DFT results

According to r2SCAN+rVV10, BaGeP [Pmma] has a Ba 5p electron count per atom (filled states) of 6.0, a Ba 5p-band center vs. E_F (occupied states) of -13.30 eV, a Ge 4s electron count per atom (filled states) of 1.5, a Ge 4s-band center vs. E_F (occupied states) of -8.36 eV, a Ge 4p electron count per atom (filled states) of 2.8 and a P 3p electron count per atom (filled states) of 4.2.